| Compound | Symmetry | Method | Magnetic anisotropy energy [meV per magnetic atom] | Magnetic anisotropy field [T] | Magnetic hardness parameter | Bound on the energy product [kJ/m³] | Spin magnetisation [T] |
|---|---|---|---|---|---|---|---|
| monoclinic Fe5Co2 | C2/m, #12 | r²SCAN + spin-orbit coupling | 0.015 | 0.21 | 0.20 | 378 | 2.49 |